DFT results

We ran r2SCAN on the (110) surface of PtIn5 in I4/mcm (10.5 Å film) and found that its mean density of states in a window of roughly ±0.2 eV centred on EF is 0.482 states/eV per atom.
We ran r²SCAN+rVV10 on IrO3F in Imma and found that its mean atomic volume is 13.0 A^3/atom.
We ran PET-OMat-S (machine-learned potential) on SrNi4P2 in Cmmm and found that its compression modulus is 86 GPa.
We ran r2SCAN on Y2ScIn intermetallic in Imm2 and found that its mean imaginary part of the interband dielectric function from 800 to 2500 nm is 31.